First-principles data

At the DFT (r2SCAN) level, CaZn6Si2 in P4/mmm shows a main component V_zz of the EFG tensor at Ca of 1.09 ×10²¹ V/m², a η_Q(Ca) of 0.00, a Ca NQCC (absolute value) of 1.08 MHz, a frequency of the uppermost Ca NQR line of 0.231 MHz, a main component V_zz of the EFG tensor at Si of 2.58 ×10²¹ V/m² and a η_Q(Si) of 0.00.